First-principles data

Q: What does PBEsol, quasi-harmonic to first order, at constant pressure give for lithium thallium iodide (LiTlI2) (space group I4/mcm)?
A: The isobaric heat capacity Cp at room temperature (PBEsol) is 105.6 J/(mol K).

Q: What does PBEsol, quasi-harmonic to first order, at constant pressure, with the electrons' part, if any give for zirconium bismuth phosphide (Zr5Bi3P) (space group P63/mcm)?
A: The isobaric heat capacity Cp at room temperature (PBEsol) is 220.5 J/(mol K).